crystal	symmetry	case	method	remark	result
La3MoO6	P21/c	-	DFT (r2SCAN)	-	volume 15.2 Å³/atom
Rb2Te3	Pnma	interstitial H	r²SCAN+rVV10 with HSE06 band edges	-	unpaired electrons (charge +1) 0.00; unpaired electrons (charge 0) 1; unpaired electrons (charge -1) 0.00
half-Heusler TiPtSn	F4̄3m	electron carriers	r²SCAN+SOC	The undoped crystal's own electrons and holes change the coefficient by 10 μV/K or more up to 10¹⁸ per cm³ at 600 K and up to 10¹⁹ at 900 K, and the second set's often at heavier doping and lower temperature too. Those values hang on the gap, and on giving electrons and holes the same relaxation time	highest power factor over relaxation time (300 K) 23 ×10¹⁰ W/(m K² s); highest power factor over relaxation time (600 K) 57 ×10¹⁰ W/(m K² s); highest power factor over relaxation time (900 K) 74 ×10¹⁰ W/(m K² s)
BaSrMgSi2O7	P21	at 300 K	DFT (r2SCAN)	-	median free path (heat carriers) 31 nm; median speed (heat carriers) 2.8 km/s; median lifetime (heat carriers) 11 ps
Zn2VPO7	C2/m	random alloy	hybrid DFT (HSE06)	-	theoretical band gap with spin-orbit coupling 3.99 eV
tetragonal Mg₃Ag₄In	P4/mmm	-	DFT (r2SCAN)	-	mean Bader charge (Mg) 1.56 e; mean Bader charge (Ag) -1.18 e; mean Bader charge (In) 0.04 e
triclinic Cs₃LiTi₇O₁₆	P1	vacancy on the Cs sublattice (VCs), on the 1a site, fractional coordinates 0, 0, 0	r²SCAN with HSE06 band edges	further charges may be stable	transition level above valence band (+2/-1) 0.99 eV; transition level below conduction band (+2/-1) 3.57 eV
rhombohedral TlScSe₂	R3̄m	-	r²SCAN+rVV10	-	mean Bader basin volume (Tl) 28.8 Å³; mean Bader basin volume (Sc) 10.9 Å³; mean Bader basin volume (Se) 31.4 Å³
orthorhombic Zr₃SeS₅	Pnma	-	r²SCAN+rVV10	-	volume 23.4 Å³/atom
orthorhombic ordered BaS₀.₇₅Te₀.₂₅	Pmmm	-	hybrid DFT (HSE06)	-	density 4.501 g/cm³; mean distance to the nearest neighbour 3.227 Å; lattice constant a 4.626 Å; lattice constant b 6.618 Å; lattice constant c 9.316 Å; mean distance from S to its 6 nearest neighbours 3.264 Å
tetragonal Fe₃Ni	P4/mmm	-	DFT (r2SCAN)	-	width of hyperbolic range 0.00 eV; mean interband ε2 from 800 to 2500 nm 23
rhombohedral In₃Se₄	R3̄m	-	r²SCAN+rVV10	-	vibrational free energy (50 K) 21 meV/atom; vibrational free energy (100 K) 14 meV/atom; vibrational free energy (200 K) -12 meV/atom; vibrational free energy (298 K) -51 meV/atom; vibrational free energy (600 K) -212 meV/atom; vibrational free energy (1000 K) -487 meV/atom
orthorhombic BaMg₂Ag₃	Cmcm	-	DFT (r2SCAN)	metallic, and in good metals electrons carry most of the heat	bulk over shear modulus 2.62; longitudinal sound speed 3.25 km/s; transverse sound speed 1.64 km/s; mean sound speed 1.83 km/s; Debye temperature 187 K; minimum lattice thermal conductivity 0.42 W/(m K)
monoclinic Ca₃CuZn₃	C2/m	-	DFT (r2SCAN)	-	states at the Fermi level 0.64 per eV per atom
triclinic C₅H₅O₄Cl	P1̄	-	r²SCAN+rVV10	-	electrons per atom (filled shells, Cl 3p) 5.0; band centre from the valence band top (filled shells, Cl 3p) -2.62 eV
orthorhombic BaAgScSe₃	Pnma	-	r²SCAN+rVV10	-	mean electron mass 0.87 m_e